Within r²SCAN, Ce2AlGe6 in C2/m, no. 12 is found to have a magnetic moment per atom of 0.00 μB/atom.